Simulation summary

Q: What does r2SCAN give for rhombohedral AgYO2 (R-3m)?
A: The electron–LO-phonon coupling constant αe is 1.45, the electron polaron binding energy is 89 meV, the electron-polaron mass m_pol is 0.83 m_0 and the averaged LO-phonon energy ELO is 60 meV.

Q: What does r²SCAN+rVV10 give for W(110) on ThO2(110) (fluorite structure)?
A: The separation between the metal and substrate slabs is 2.19 angstrom.

Task: estimate the r2SCAN result for monoclinic Ga4InAg (C2/m).
Answer: density of electronic states at εF 0.36 per eV per atom

Q: What does r²SCAN+rVV10 give for monoclinic K2C4O2S2·2H2O (P21/c)?
A: The magnitude of the S quadrupole coupling constant is 27.4 MHz and the highest S NQR frequency is 15.2 MHz.